Simulation summary

* orthorhombic lithium indium diselenide: r²SCAN+rVV10, at 0 K, by one route spontaneous polarization P_s 51.9 μC cm⁻²
* Sc4O4Se3 [Amm2]: r²SCAN spontaneous polarization P_s 4.1 μC cm⁻², upper limit of the energy barrier to polarisation reversal 26.3 meV per atom, upper bound to the double-well depth of the polar distortion -12.1 meV per atom, E_nonpolar − E_polar -12.1 meV per atom
* C6H2NF5 [Cc]: r²SCAN+rVV10 spontaneous polarization P_s 2.9 μC cm⁻², upper limit of the energy barrier to polarisation reversal 4.8 meV per atom, upper bound to the double-well depth of the polar distortion 4.8 meV per atom, upper limit on the intrinsic ferroelectric switching field E_sw 39.3 MV/cm, E_nonpolar − E_polar 4.8 meV per atom
* wurtzite cadmium sulfide [P63mc]: r²SCAN+rVV10 spontaneous polarization P_s 52.6 μC cm⁻², upper limit of the energy barrier to polarisation reversal 69.6 meV per atom, upper bound to the double-well depth of the polar distortion 69.6 meV per atom, upper limit on the intrinsic ferroelectric switching field E_sw 21.0 MV/cm, E_nonpolar − E_polar 69.6 meV per atom